formula  symmetry  system  functional  remark  result
Zr4AuGa  P4/mcc  (101) surface, 8.4 Å film  r2SCAN+SOC  doubtful: it includes the strain energy of another functional's geometry  surface energy 1.68 J/m2
orthorhombic Li$_{2}$GeO$_{3}$(100) surface  #36  Li-terminated, with O beneath, from the bulk band edges  HSE06  -  surface ionization energy 7.39 eV
triclinic Sr$_{2}$B$_{2}$S$_{5}$  #1  -  HSE06  -  calculated least direct gap 3.71 eV; calculated band gap with spin-orbit coupling 3.64 eV
orthorhombic VPdB (vanadium palladium boride)  #63  -  r2SCAN  -  resistivity times mean free path along worst axis 26.6 ×10⁻¹⁶ Ω m²
I4/mcm W5Si3(101) on P3221 SiO2(10-10), fit 3  -  -  r2SCAN+rVV10 with HSE06 band edges  this method failed a lab check: a barrier's change between two metals on one substrate  electron barrier 3.35 eV; hole barrier 4.51 eV
hexagonal CsAl$_{3}$(Se$_{2}$O$_{5}$)$_{3}$(SeO$_{3}$)$_{2}$  #190  -  r2SCAN + spin-orbit coupling  -  valence spin splitting 0.00 meV; conduction spin splitting 0.00 meV
NaCu2HfCl8  P-1  -  r2SCAN+U+rVV10  -  electrons per atom (filled shells, Cu 3d) 9.6; band centre from the valence band top (filled shells, Cu 3d) -2.70 eV; electrons per atom (filled shells, Hf 5d) 2.4; electrons per atom (filled shells, Cl 3p) 5.5; band centre from the valence band top (filled shells, Cl 3p) -3.01 eV
cubic V$_{6}$RuSi (vanadium ruthenium silicide)  #200  -  r2SCAN  -  states at the Fermi level 0.76 per eV per atom
La4In3Sn  Pmm2  -  r2SCAN  -  electrons per atom (filled shells, In 5p) 2.2; band centre from the Fermi level (filled shells, In 5p) -1.35 eV; electrons per atom (filled shells, Sn 5s) 1.3; band centre from the Fermi level (filled shells, Sn 5s) -7.21 eV; electrons per atom (filled shells, Sn 5p) 2.9; band centre from the Fermi level (filled shells, Sn 5p) -1.88 eV
LaRhN3  Cmmm  -  r2SCAN  -  shear modulus 52.3 GPa; Young's modulus 136 GPa; Poisson ratio 0.30; density 6.72 g/cm³; hydrostatic bulk modulus 111 GPa; universal anisotropy index 1.4
orthorhombic PdSi(011)/rhombohedral MgB$_{9}$N(10$\bar{1}$1) contact  -  -  r2SCAN+rVV10 with HSE06 band edges  this method failed a lab check: a barrier's change between two metals on one substrate  electron barrier 1.19 eV; hole barrier 1.16 eV
rhombohedral ZnAlAsSe  #160  -  an optimally tuned hybrid with spin-orbit coupling  -  calculated band gap 2.72 eV
tetragonal La-Cu-Al-Sn compound La$_{2}$Cu$_{4}$AlSn$_{3}$  #115  -  r2SCAN  -  states at the Fermi level per eV per atom of its element (La 5d) 0.67; states at the Fermi level per eV per atom of its element (La 4f) 0.091; states at the Fermi level per eV per atom of its element (Cu 3d) 0.12; states at the Fermi level per eV per atom of its element (Al 3p) 0.35; states at the Fermi level per eV per atom of its element (Sn 5s) 0.026; states at the Fermi level per eV per atom of its element (Sn 5p) 0.37
tetragonal Ca-Sc-Zn compound CaScZn$_{2}$  #123  -  r2SCAN  -  states at the Fermi level 0.48 per eV per atom
tetragonal V-Au-Sn compound V$_{2}$AuSn  #139  -  r2SCAN  -  states at the Fermi level per eV per atom of its element (V 3d) 0.66; states at the Fermi level per eV per atom of its element (Au 5d) 0.076; states at the Fermi level per eV per atom of its element (Sn 5s) 0.016; states at the Fermi level per eV per atom of its element (Sn 5p) 0.14
monoclinic Ti$_{4}$Ga$_{2}$S (titanium gallium sulfide)  #12  -  PET-OMat-S (machine-learned potential)  -  volume 16.3 Å³/atom
orthorhombic MgMnO$_{3}$ (magnesium manganese oxide)  #62  -  r2SCAN+U  -  net magnetic moment 0.00 μB/atom
orthorhombic Fe-Pt-Ni compound Fe$_{2}$Pt$_{3}$Ni$_{3}$  #22  neutral $\mathrm{V_{Pt}}$ (next to 4 Fe, 6 Ni and 2 Pt), 32-atom cell, from the pure elements  vdW-DF2  doubtful: it includes the strain energy of another functional's geometry  formation energy 0.31 eV
rhombohedral Zn$_{2}$Ga$_{2}$O$_{5}$ (zinc gallium oxide)  #160  at 600 K  r2SCAN  -  frequency below which heat is carried in 100 nm grains (50%) 103 cm-1; frequency below which heat is carried in 100 nm grains (90%) 306 cm-1
KHgSb  P63/mmc  holes  HSE06 + spin-orbit coupling  -  Seebeck coefficient at 300 K (doping 1e+18 per cm³) 512 μV/K; Seebeck coefficient at 300 K (doping 1e+19 per cm³) 327 μV/K; Seebeck coefficient at 300 K (doping 1e+20 per cm³) 134 μV/K; Seebeck coefficient at 300 K (doping 1e+21 per cm³) 22 μV/K
orthorhombic La-Ni-Cu-Zn compound LaNiCu$_{2}$Zn  #44  -  r2SCAN  metallic, and in good metals electrons carry most of the heat  bulk over shear modulus 4.03; longitudinal sound speed 4.05 km/s; transverse sound speed 1.75 km/s; mean sound speed 1.97 km/s; Debye temperature 229 K; minimum lattice thermal conductivity 0.64 W/(m K)
tetragonal Ca-Mg-Zn-Ga compound Ca$_{2}$MgZn$_{4}$Ga$_{3}$  #115  -  r2SCAN  -  bulk modulus 60 GPa
monoclinic Ba$_{2}$Cu$_{2}$P$_{2}$Te$_{2}$O$_{13}$  #15  -  HSE06  -  calculated band gap 3.81 eV
monoclinic Tl$_{4}$ZrSe$_{4}$ (thallium zirconium selenide)  #12  two-dimensional (2D) nanosheet, 1 layer  r2SCAN+rVV10  -  cleavage energy 0.46 J/m2